DFT results

intermetallic Ta<sub>2</sub>Ni<sub>3</sub>PdAu<sub>2</sub> in I2<sub>1</sub>2<sub>1</sub>2<sub>1</sub> was studied in HSE, where its theoretical band gap equals 0.00 eV.

Within r2SCAN+rVV10, Sc2Al in P63/mmc is found to have a net moment of 0.26 μB per atom.

Within r²SCAN, molybdenum(IV) oxide in Pnma is found to have a net moment of 0.00 μB per atom.

lanthanum silver oxide (LaAgO<sub>2</sub>) in P6<sub>3</sub>/mmc was studied in r²SCAN, where its shear modulus equals 23.0 GPa, its Young's modulus equals 64.1 GPa, its Poisson ratio equals 0.39, its density equals 5.95 g/cm³, its hydrostatic bulk modulus equals 98.3 GPa and its universal anisotropy index equals 5.2.

Within r2SCAN+rVV10, barium hafnium arsenide (Ba<sub>2</sub>HfAs<sub>3</sub>) in Cmcm is found to have a field gradient Vzz (Ba) of 8.84 ×10²¹ V/m², a field gradient's asymmetry (Ba) of 0.31, a quadrupole coupling size (Ba) of 50.4 MHz, a highest NQR line (Ba) of 25.6 MHz, a field gradient Vzz (Hf) of -9.67 ×10²¹ V/m² and a field gradient's asymmetry (Hf) of 0.49.

sodium nickel osmium oxide (Na<sub>3</sub>Ni<sub>2</sub>OsO<sub>6</sub>) in C2/m was studied in r2SCAN+U, where its distance to the next valence band of its spin equals 0.01 eV.

Sr3In2P4 in C2/c was studied in r2SCAN+rVV10, where its hole mass (at 17° from the normal to the ab plane) equals 0.23 m_e, its hole mass (at 17° from a) equals 0.67 m_e and its hole mass (along b) equals 0.78 m_e.

Within r2SCAN + spin-orbit coupling, conduction electrons in magnesium gallium tin nitride (MgGa<sub>2</sub>SnN<sub>4</sub>) in I-42m is found to have a Seebeck coefficient at 300 K (doping 1e+18 per cm³) of -263 μV/K, a Seebeck coefficient at 300 K (doping 1e+19 per cm³) of -100 μV/K and a Seebeck coefficient at 300 K (doping 1e+20 per cm³) of -27 μV/K.

intermetallic La<sub>2</sub>PtZn in Amm2 was studied in r²SCAN, where its interband ε2 (0.5 eV) equals 101, its interband ε2 (0.75 eV) equals 65, its interband ε2 (1 eV) equals 40, its interband ε2 (1.25 eV) equals 26, its interband ε2 (1.5 eV) equals 20 and its interband ε2 (2 eV) equals 11.

Within r²SCAN, Ho3BiS6 in Ia-3 is found to have a density of 5.77 g/cm³ and an energy above competing phases of 14 meV/atom.

nickel platinum oxide (NiPtO<sub>2</sub>) in R-3m (u: 6.0, double counting: following, bands: r2scan, kelvin: 600) was studied in r2SCAN+DMFT at 600 K with U = 6 eV, where its resistivity's change with a tenth of the assumed scattering rate equals 84 %.

Within r²SCAN, Rb2CuRhCl6 in Fm-3m is found to have a mean phonon frequency (Rb) of 72 cm-1, a mean phonon frequency (Cu) of 88 cm-1, a mean phonon frequency (Rh) of 176 cm-1 and a mean phonon frequency (Cl) of 154 cm-1.

The (114) surface of praseodymium bismuth zirconium oxide (PrBi<sub>7</sub>Zr<sub>6</sub>O<sub>24</sub>) in P1 was studied in r²SCAN, where its surface energy equals 1.03 J/m².

Within r²SCAN, intermetallic Zr<sub>5</sub>Bi in P-62m is found to have a unscreened plasma energy of free electrons of 2.87 eV, a least unscreened plasma energy over polarisations of 2.67 eV, a lowest plasmon of 16.62 eV, a plasmonic quality −ε1/ε2 at 633 nm of 0.07, a sunlight absorbed by an opaque piece of 40 % and a daylight through a 10 nm film of 18 %.

Within r²SCAN, CrRh6In5 in Cmmm is found to have a states at the Fermi level per eV per atom of its element (Cr 3d) of 1.18, a states at the Fermi level per eV per atom of its element (Rh 4d) of 0.44, a states at the Fermi level per eV per atom of its element (In 5s) of 0.013 and a states at the Fermi level per eV per atom of its element (In 5p) of 0.13.

Within HSEsol, orthophosphoric acid in P2<sub>1</sub>/c is found to have a lattice constant a of 5.864 Å, a lattice constant b of 4.724 Å, a lattice constant c of 11.981 Å and a cell angle β of 97.20 degrees.